First-principles data

Q: What does isotropic Eliashberg theory in r2SCAN give for ZrMoN (zirconium molybdenum nitride) [P4/nmm]?
A: The isotropic Eliashberg Tc (r2SCAN) is 1.6 K.